When triclinic Ag$_{2}$BaGeSSe$_{3}$ [P1, no. 1] is calculated with r²SCAN+rVV10, the unit-cell volume (8 atoms) is 204.7 Å³ and the volume per atom is 25.59 Å³.
We ran DFT (PBEsol) on CuAu-ordered Ga$_{0.5}$Al$_{0.5}$N and found that its unit-cell volume (4 atoms) is 43.66 Å³.
When trigonal As$_{8}$Sb$_{6}$Te$_{21}$ [P31c, no. 159] is calculated with r²SCAN+rVV10, the unit-cell volume is 2218 Å³ and the number of atoms in the cell is 70.
When rhombohedral Li$_{3}$NbS$_{3}$Te [R3m, no. 160] is calculated with DFT (PBEsol), the unit-cell volume (hexagonal axes, Z = 3) is 692.1 Å³ and the volume per atom is 28.84 Å³.
We ran DFT (PBEsol) on hexagonal AlCr$_{3}$N$_{2}$ [P6$_{3}$/mmc, no. 194] and found that its unit-cell volume (Z = 2) is 119.4 Å³.
We ran DFT (PBEsol) on tetragonal BCrO$_{4}$ [I$\bar{4}$, no. 82] and found that its unit-cell volume (12 atoms) is 151.3 Å³.
When tetragonal FeIn$_{2}$La$_{6}$Ni [I4mm, no. 107] is calculated with r2SCAN meta-GGA, the unit-cell volume is 603.2 Å³ and the number of atoms in the cell is 20.
When Na2MgGeO4 [C2/m] is calculated with DFT (PBEsol), the unit-cell volume is 165.4 Å³ and the number of formula units Z is 2.
When cubic Hg$_{3}$PbS$_{4}$ [P$\bar{4}$3m, no. 215] is calculated with TPSS, the unit-cell volume is 234.1 Å³ and the number of atoms in the cell is 8.
We ran r2SCAN meta-GGA on hexagonal AlSiSr [P6$_{3}$/mmc, no. 194] and found that its unit-cell volume is 448.7 Å³, its number of formula units Z is 6 and its volume per atom is 24.93 Å³.
When V2H [I41/amd] is calculated with DFT-LDA, the unit-cell volume is 217.9 Å³ and the number of formula units Z is 8.
When tetragonal Al$_{3}$Li$_{4}$Os$_{4}$Ta$_{5}$ [I$\bar{4}$2m, no. 121] is calculated with DFT (PBE), the unit-cell volume (Z = 2) is 482.6 Å³ and the volume per atom is 15.08 Å³.
We ran r2SCAN meta-GGA on rhombohedral CClGd$_{2}$ [R$\bar{3}$m, no. 166] and found that its unit-cell volume (hexagonal axes, Z = 3) is 243.4 Å³ and its volume per atom is 20.28 Å³.
We ran r2SCAN meta-GGA on tetragonal Gd$_{2}$Pt$_{5}$SeTi [I4/mmm, no. 139] and found that its unit-cell volume is 679.3 Å³ and its number of formula units Z is 4.
When orthorhombic Co$_{2}$Fe$_{3}$ [Fmmm, no. 69] is calculated with MEAM (force field), the unit-cell volume (Z = 4) is 229.1 Å³.
When antifluorite K$_{2}$O is calculated with r2SCAN meta-GGA, the unit-cell volume (12 atoms) is 257.8 Å³.
When Nd2Ti3O9 [C2/m] is calculated with r2SCAN meta-GGA, the unit-cell volume (Z = 8) is 1374 Å³ and the volume per atom is 12.27 Å³.
When C14 CaMg$_{2}$ is calculated with r2SCAN meta-GGA, the unit-cell volume is 338.2 Å³, the number of formula units Z is 4 and the volume per atom is 28.19 Å³.
We ran r2SCAN meta-GGA on orthorhombic MnN$_{3}$Zr$_{2}$ [Immm, no. 71] and found that its unit-cell volume is 132.8 Å³ and its number of atoms in the cell is 12.
We ran DFT (PBEsol) on tetragonal AuF$_{4}$Na [I4/mcm, no. 140] and found that its unit-cell volume is 337.2 Å³ and its number of atoms in the cell is 24.
When monoclinic LaO$_{8}$Ta$_{2}$Y [C2, no. 5] is calculated with SevenNet-l3i5+D3(BJ) (machine-learned potential), the unit-cell volume is 314.1 Å³, the number of atoms in the cell is 24 and the volume per atom is 13.09 Å³.
We ran r2SCAN meta-GGA on cubic MgN$_{4}$Zr$_{3}$ [Pm$\bar{3}$m, no. 221] and found that its unit-cell volume is 93.44 Å³, its number of atoms in the cell is 8 and its volume per atom is 11.68 Å³.
We ran r²SCAN+rVV10 on hexagonal InRhSc [P$\bar{6}$2m, no. 189] and found that its unit-cell volume is 165.2 Å³ and its number of formula units Z is 3.
We ran DFT-LDA on hexagonal HgMg$_{5}$O$_{6}$ [P$\bar{6}$m2, no. 187] and found that its unit-cell volume is 144.9 Å³ and its number of atoms in the cell is 12.